Computed values

According to r2SCAN meta-GGA, BaZnGaGe$_{2}$ (I$\bar{4}$m2, #119) has a 4p-projected electron count per Ga site in the occupied bands of 2.2, a centroid of the occupied Ga 4p PDOS (E$_{F}$ = 0) of -4.41 eV, a 4s-projected electron count per Ge site in the occupied bands of 1.5, a centroid of the occupied Ge 4s PDOS (E$_{F}$ = 0) of -8.97 eV, a 4p-projected electron count per Ge site in the occupied bands of 3.3 and a centroid of the occupied Ge 4p PDOS (E$_{F}$ = 0) of -3.35 eV.